formula, symmetry, method, result
AgAuGa2S4, "I-4, tetragonal", r2SCAN, mean atoms-in-molecules (AIM) basin volume for Ag 21.3 Å3; mean atoms-in-molecules (AIM) basin volume for Au 24.9 Å3; mean atoms-in-molecules (AIM) basin volume for Ga 12.5 Å3; mean atoms-in-molecules (AIM) basin volume for S 24.8 Å3
NaEu(SO4)2, P21/m, r2SCAN, mean atoms-in-molecules (AIM) basin volume for Na 8.7 Å3; mean atoms-in-molecules (AIM) basin volume for Eu 15.0 Å3; mean atoms-in-molecules (AIM) basin volume for S 3.4 Å3; mean atoms-in-molecules (AIM) basin volume for O 15.8 Å3
Sr2ZnBi2, "Ibam, orthorhombic", r2SCAN+rVV10, mean atoms-in-molecules (AIM) basin volume for Sr 21.9 Å3; mean atoms-in-molecules (AIM) basin volume for Zn 18.0 Å3; mean atoms-in-molecules (AIM) basin volume for Bi 51.9 Å3
CeMgGa, "P-62m, hexagonal", r2SCAN, mean atoms-in-molecules (AIM) basin volume for Ce 25.0 Å3; mean atoms-in-molecules (AIM) basin volume for Mg 9.3 Å3; mean atoms-in-molecules (AIM) basin volume for Ga 39.9 Å3
SrSnS2, "P4/mmm, tetragonal", r2SCAN+rVV10, mean atoms-in-molecules (AIM) basin volume for Sr 18.2 Å3; mean atoms-in-molecules (AIM) basin volume for Sn 23.6 Å3; mean atoms-in-molecules (AIM) basin volume for S 30.6 Å3
Sc2ZrNiCu2In3, "Amm2, orthorhombic", r2SCAN, mean atoms-in-molecules (AIM) basin volume for Sc 11.9 Å3; mean atoms-in-molecules (AIM) basin volume for Zr 15.8 Å3; mean atoms-in-molecules (AIM) basin volume for Ni 16.3 Å3; mean atoms-in-molecules (AIM) basin volume for Cu 20.4 Å3; mean atoms-in-molecules (AIM) basin volume for In 22.2 Å3
ThP2O6F2, "P-3m1, trigonal", r2SCAN+rVV10, mean atoms-in-molecules (AIM) basin volume for Th 18.6 Å3; mean atoms-in-molecules (AIM) basin volume for P 2.8 Å3; mean atoms-in-molecules (AIM) basin volume for O 16.8 Å3; mean atoms-in-molecules (AIM) basin volume for F 14.5 Å3
Ba6Si2Bi, "Immm, orthorhombic", r2SCAN, mean atoms-in-molecules (AIM) basin volume for Ba 37.1 Å3; mean atoms-in-molecules (AIM) basin volume for Si 39.6 Å3; mean atoms-in-molecules (AIM) basin volume for Bi 67.7 Å3
RbLi6NpO6, R-3m, r2SCAN+U, mean atoms-in-molecules (AIM) basin volume for Rb 22.4 Å3; mean atoms-in-molecules (AIM) basin volume for Li 3.0 Å3; mean atoms-in-molecules (AIM) basin volume for Np 15.2 Å3; mean atoms-in-molecules (AIM) basin volume for O 16.6 Å3
CaPd2Ag10, "Fmmm, orthorhombic", r2SCAN, mean atoms-in-molecules (AIM) basin volume for Ca 14.9 Å3; mean atoms-in-molecules (AIM) basin volume for Pd 18.1 Å3; mean atoms-in-molecules (AIM) basin volume for Ag 19.0 Å3
ZrTi2NiPd3As4, "Pm, monoclinic", r2SCAN, mean atoms-in-molecules (AIM) basin volume for Zr 13.6 Å3; mean atoms-in-molecules (AIM) basin volume for Ti 10.5 Å3; mean atoms-in-molecules (AIM) basin volume for Ni 13.0 Å3; mean atoms-in-molecules (AIM) basin volume for Pd 18.1 Å3; mean atoms-in-molecules (AIM) basin volume for As 20.3 Å3
ZnThN2, R-3m, r2SCAN, mean atoms-in-molecules (AIM) basin volume for Zn 19.6 Å3; mean atoms-in-molecules (AIM) basin volume for Th 19.5 Å3; mean atoms-in-molecules (AIM) basin volume for N 16.9 Å3